Within DFT (r2SCAN), pyrite-type platinum(IV) oxide is found to have a cell volume (Z = 4) of 119.0 Å³ and a volume per atom of 9.920 Å³.
IrRuSc2 [P4/mmm, No. 123] was studied in SevenNet-0 (machine-learned potential), where its cell volume equals 66.77 Å³, its number of formula units Z equals 1 and its volume per atom equals 16.69 Å³.